Crystal & Space group & System & Theory & Result \\
\hline
rhombohedral InLiO$_{2}$ & R-3m, #166 & - & PBEsol+D3 & lowest Γ-point phonon frequency excluding acoustic modes (imaginary reported as negative) 156.3 cm-1 \\
tetragonal SnAg$_{2}$MgTe$_{4}$ & I-4, #82 & - & SevenNet-l3i5 (machine-learned potential) & lowest Γ-point phonon frequency excluding acoustic modes (imaginary reported as negative) 28.18 cm-1 \\
InBiOTe & Cmme & at 1.5 GPa & MACE-MPA-0 (machine-learned potential) & lowest Γ-point phonon frequency excluding acoustic modes (imaginary reported as negative) -68.39 cm-1 \\
tetragonal Ir$_{3}$PtZr$_{2}$Si$_{4}$ & P-4m2, #115 & - & PET-OMat-S (machine-learned potential) & lowest Γ-point phonon frequency excluding acoustic modes (imaginary reported as negative) 59.53 cm-1 \\
tetragonal ZnHg$_{2}$Be$_{2}$S$_{5}$ & I-4m2, #119 & -1.2% uniaxial strain along [110] & r²SCAN & lowest Γ-point phonon frequency excluding acoustic modes (imaginary reported as negative) 18.98 cm-1; average ε$_{∞}$ 6.520; polarization-averaged long-wavelength refractive index 2.553 \\
rhombohedral ZnMgS$_{2}$ & R-3m, #166 & - & LDA & lowest Γ-point phonon frequency excluding acoustic modes (imaginary reported as negative) 77.94 cm-1 \\
tetragonal Ni$_{2}$NbSi$_{2}$ & I4/mmm, #139 & - & AM05 & lowest Γ-point phonon frequency excluding acoustic modes (imaginary reported as negative) 166.3 cm-1 \\
cubic Ni & Pm-3n, #223 & - & PET-OMat-S (machine-learned potential) & lowest Γ-point phonon frequency excluding acoustic modes (imaginary reported as negative) 82.25 cm-1 \\
rhombohedral In$_{2}$Te & R-3m, #166 & at 8 GPa & MACE-MPA-0 (machine-learned potential) & lowest Γ-point phonon frequency excluding acoustic modes (imaginary reported as negative) 61.55 cm-1 \\
SrRuTeO6 & P312 & at 20 GPa & HSE06 & lowest Γ-point phonon frequency excluding acoustic modes (imaginary reported as negative) 97.24 cm-1 \\
rhombohedral Al$_{2}$Ga$_{3}$P$_{2}$Sb$_{3}$ & R3m, #160 & +6.75% shear strain between [11-20] and [1-100] & r²SCAN & lowest Γ-point phonon frequency excluding acoustic modes (imaginary reported as negative) 37.21 cm-1 \\
trigonal ZnHg$_{2}$MgTe$_{4}$ & P3m1, #156 & +3.38% shear strain between [11-20] and [0001] & PET-OMat-S (machine-learned potential) & lowest Γ-point phonon frequency excluding acoustic modes (imaginary reported as negative) 18.03 cm-1 \\